Simulation summary

1. tetragonal TlCoRhF6 (P42nm): PBE+U conventional cell volume (Z = 2) 275.9 Å³
2. monoclinic Ba6Sb2AsSe (P21/c): r2SCAN+rVV10 conventional cell volume 859.6 Å³, number of atoms in the cell 20
3. Tl2Ag2HgZn3As4Se12 (C2): r2SCAN conventional cell volume (48 atoms) 1275 Å³
4. tetragonal CrTiF6 (I4/mmm): r2SCAN+U conventional cell volume (16 atoms) 248.3 Å³, volume per atom 15.52 Å³
5. triclinic Ti2VTeSe4 (P-1): r2SCAN+rVV10 conventional cell volume (Z = 2) 343.5 Å³
6. orthorhombic FeCoSi (Pnma): PBEsol conventional cell volume (12 atoms) 124.0 Å³
7. monoclinic Al5As3S3 (Cm): HSE06+D3 conventional cell volume (22 atoms) 472.3 Å³, volume per atom 21.47 Å³
8. SrCaBN2Cl (Pnma): r2SCAN conventional cell volume (24 atoms) 439.4 Å³
9. Ga2S3 (Imm2): r2SCAN conventional cell volume (10 atoms) 218.6 Å³
10. orthorhombic BaYAlO4 (Imma): HSE06 conventional cell volume 408.5 Å³, number of atoms in the cell 28
11. hexagonal praseodymium (P63/mmc): r2SCAN+rVV10 (remark: doubtful) conventional cell volume 73.70 Å³, number of atoms in the cell 2
12. tetragonal CsLiZnO2 (I-4m2): HSE06 conventional cell volume (10 atoms) 153.2 Å³
13. Zn2InAl3O8 (R-3m): WC conventional cell volume (hexagonal axes) 436.6 Å³, number of atoms in the cell 42
14. orthorhombic VCrB4 (Pmma): HSE12s (remark: doubtful) conventional cell volume 93.59 Å³, number of atoms in the cell 12
15. rhombohedral lithium cesium molybdate (R3): r2SCAN+U conventional cell volume (hexagonal axes, Z = 6) 832.9 Å³, volume per atom 19.83 Å³
16. Y4Se5S (Pmc21): r2SCAN conventional cell volume 481.6 Å³, number of atoms in the cell 20
17. A15 W3Si: r2SCAN+D3(BJ)-ATM+SOC conventional cell volume 117.9 Å³, number of atoms in the cell 8
18. tetragonal LaZn2Sn2 (I4/mmm): r2SCAN conventional cell volume 238.8 Å³, number of formula units Z 2, volume per atom 23.88 Å³
19. Zr4PtSi4 (C2/m): r2SCAN conventional cell volume (18 atoms) 310.7 Å³
20. In2AlN2As (Imm2): r2SCAN conventional cell volume 206.9 Å³, number of atoms in the cell 12, volume per atom 17.24 Å³
21. Li3AgCl4 (R3m): PBEsol conventional cell volume (hexagonal axes) 514.1 Å³, number of atoms in the cell 24, volume per atom 21.42 Å³
22. tetragonal BeGa2Te4 (I-4): BEEF-vdW conventional cell volume (Z = 2) 418.9 Å³, volume per atom 29.92 Å³
23. rhombohedral CdZn7Te8 (R3m): PBE conventional cell volume (hexagonal axes) 1455 Å³, number of formula units Z 3
24. rhombohedral CdZnS2 (R3m): PBEsol conventional cell volume (hexagonal axes) 262.2 Å³, number of formula units Z 3, volume per atom 21.85 Å³
25. tetragonal Bi2ThO4Te (P4/mmm): r2SCAN+rVV10 conventional cell volume (Z = 1) 144.8 Å³
26. CaTiCd4Sb4 (P2/m): PBEsol conventional cell volume 259.1 Å³, number of formula units Z 1
27. cubic Cs2RbAlCl6 (Fm-3m): r2SCAN conventional cell volume (Z = 4) 1275 Å³
28. orthorhombic Hf2TiSiO8 (Cmm2): SevenNet-0 (machine-learned potential) conventional cell volume (Z = 2) 264.0 Å³, volume per atom 11.00 Å³
29. ScCoBC (P4/nmm): PBEsol conventional cell volume (8 atoms) 82.72 Å³
30. 4H-tin(IV) sulfide: r2SCAN+rVV10 conventional cell volume 138.3 Å³, number of formula units Z 2
31. BaInAlSi (P21/c): r2SCAN conventional cell volume 869.8 Å³, number of formula units Z 8
32. PbCdSeTe (Amm2): PBEsol conventional cell volume 229.3 Å³, number of formula units Z 2